| crystal | symmetry | theory | remark | result |
|---|---|---|---|---|
| Gd₃Rh₂Cd₃ | P6̄2m | r²SCAN | - | total magnetic moment 22.6 μB per formula unit |
| Sr₄Pd₅Zn₃ | P6̄m2 | r²SCAN | - | total spin moment per formula unit 0.00 μB |
| Cu₃GeS₄ | Pmn2₁ | r2SCAN+rVV10 | - | magnetic moment 0.00 μB/formula unit |
| Fe₂Mo₂O₇ | Fdd2 | PBE+U | - | magnetic moment 0.00 μB/formula unit |
| CeRhIn5 | P4/mmm | PBE+D3 | - | total moment μ_tot 0.88 μB per formula unit |
| NaSc₂PS₂ | P3̄m1 | r2SCAN+rVV10 | - | net moment per formula unit 0.00 μB |
| LaPd₇B₂ | P6̄m2 | GGA-PBEsol | - | total spin moment 0.00 μB/formula unit |
| LiV₃S₆ | P1̄ | r²SCAN | - | total spin moment 0.00 μB/formula unit |
| K₂MgZnF₆ | P4/mmm | r2SCAN+rVV10 | - | total spin moment 0.00 μB/formula unit |
| FeScSe₃ | P6̄m2 | r2SCAN+rVV10 | - | total magnetic moment 0.00 μB per formula unit |
| Tl₂RuF₆ | C2/m | r²SCAN | - | net moment m per formula unit 0.00 Bohr magnetons |
| Eu₄Bi₂O | I4/mmm | r²SCAN | the magnetic order is undecided | net moment 28.0 μB/formula unit |
| PdTe4 | Pmna | r2SCAN+rVV10 | - | net magnetic moment 0.00 μB/formula unit |
| Pd₄GeSb | Pnma | r2SCAN+rVV10 | - | total spin moment per formula unit 0.00 μB |
| Cr₂AlNbS₆ | R3 | GGA-PBE | another spin order may be lower | net moment m per formula unit 4.01 Bohr magnetons |
| Cu₂SiTe₃ | Imm2 | r²SCAN | - | magnetic moment 0.00 μB/formula unit |
| Tl₃SbS₄ | I4̄3m | HSEsol | - | total magnetic moment per formula unit 0.00 μB |
| boron nitride | Fm3̄m | r²SCAN | - | net moment per formula unit 0.00 μB |
| Fe₅Ni₄Si₃ | C2/m | GGA-PBEsol | another spin order may be lower | total magnetic moment per formula unit 9.51 μB |
| Fe6ZrGe4 | R-3m | LDA | not the ground state | net moment 14.55 μB/formula unit |
| Rb₂K₅Li₅Ba₅Zn₆GeF₃₆ | Cm | r²SCAN | - | total moment μ_tot 0.00 μB per formula unit |
| Li4CrCl6F | R3m | r2SCAN+U | - | magnetic moment per formula unit 0.00 μB |
| C14 zirconium dialuminide | P6₃/mmc | r²SCAN | - | total magnetic moment per formula unit 0.00 μB |
| Cu₂SiSe₃ | Cc | HSEsol | - | total magnetic moment per formula unit 0.00 μB |
| Ti2CrSn4 | C2/m | r²SCAN | - | magnetic moment 0.00 μB per formula unit |
| RbCO₂N₆ | P1̄ | r²SCAN | - | net moment 0.00 μB/formula unit |
| AgCu₂AlO₄ | I4̄2m | r2SCAN+rVV10 | another spin order may be lower | net magnetic moment 2.0 μB per formula unit |
| barium digermanide | Pnma | HSEsol | - | magnetic moment 0.00 μB per formula unit |
| alpha-PbO2-type tin(IV) oxide | Pbcn | r²SCAN | - | magnetic moment 0.00 μB/formula unit |
| In₂GeSiO₆ | P3̄1c | HSE | - | total spin moment per formula unit 0.00 μB |
| Ca₂AgCd₃As₄ | Pm | r²SCAN | - | total spin moment 0.00 μB/formula unit |
| Ag2NiF6 | P42/mnm | r2SCAN+U | - | net magnetic moment 0.00 μB per formula unit |